Calculated properties

At the PBE+D3 level, germania [I41/amd, tetragonal] shows a conventional cell volume (Z = 4) of 128.9 Å³.
At the r²SCAN+U+rVV10 level, SnVO2 [P1] shows a conventional cell volume (Z = 16) of 938.2 Å³.